CuSbSe3Sr [P21/m] by r2SCAN+rVV10 (remark: without LO-TO splitting) → ω_max(Γ) 188 cm⁻¹
CuNaS4U [P21/m] by r2SCAN meta-GGA → density of states at the Fermi level with spin-orbit coupling 0.22 per eV per atom